DFT results

r2SCAN gives AuPdV [Ama2] a net spin moment of 0.00 μB/atom.
r2SCAN+rVV10 gives CsYZnBr6 [P312] an electron band mass of 0.85 m0.
HSE06 gives C15H14Cl2CuN6O2 [P-1] a maximum magnitude of the atomic-sphere moment μ(Cu) of 0.68 μ_B and a maximum magnitude of the atomic-sphere moment μ(Cl) of 0.13 μ_B.
r2SCAN gives GaAuAg14 [Amm2] a ρλ product along the least favorable axis of 12.7 ×10⁻¹⁶ Ω m².
r2SCAN predicts that RuPuSi [Pnma] has a distance between the nearest ruthenium and silicon atoms of 2.44 Å and a distance between the nearest plutonium and ruthenium atoms of 2.90 Å.
SevenNet-0 (machine-learned potential) predicts that ErSeF [P4/nmm] has a wavenumber of the lowest-lying optical phonon at the Brillouin zone centre (negative if imaginary) of 58.31 1/cm.
r2SCAN+rVV10 gives cubic TaIr3 (100)/tetragonal BaSrTi2O6 (110) [perovskite (100)] (remark: this method failed a lab check: work of separation) an interfacial work of separation of 3.71 J m-2.
r2SCAN gives ZnMgTeSe [R3m] (remark: signs depend on the cell's orientation) a NLO coefficient d22 of 17.7 pm/V, a NLO coefficient d33 of -16.2 pm/V and a NLO coefficient d31 of 8.04 pm/V.
r2SCAN + SOC predicts that holes in Ca3MgSe4 [P4/mmm] has a (PF/τ)_max (300 K) of 5.5 ×10¹⁰ W/(m K² s), a (PF/τ)_max (600 K) of 13 ×10¹⁰ W/(m K² s) and a (PF/τ)_max (900 K) of 20 ×10¹⁰ W/(m K² s).
r2SCAN predicts that the (110) surface of Li2Ca [Fd-3m] (ending in Li over LiCa) has an electron work function of 2.91 eV.
r2SCAN predicts that ZnCrHf2 [P4/mmm] has a per-atom electron population of the occupied Hf(5d) states of 3.3, a centroid of the occupied Hf 5d PDOS (EF = 0) of -2.01 eV, a per-atom electron population of the occupied Cr(3d) states of 5.1, a centroid of the occupied Cr 3d PDOS (EF = 0) of -1.88 eV, a per-atom electron population of the occupied Zn(3d) states of 9.9 and a centroid of the occupied Zn 3d PDOS (EF = 0) of -7.36 eV.
r2SCAN+U+rVV10 shifted to the HSE06 gap gives Na2Mn2(C2O4)3·2H2O [P21/c] a n(0) of 1.58, an ion-clamped dielectric constant of 2.49, an index of refraction at 589 nm of 1.60, a zero-frequency electronic birefringence Δn(0) of 0.131, a Δn(589 nm) of 0.141 and an Abbe number of 43.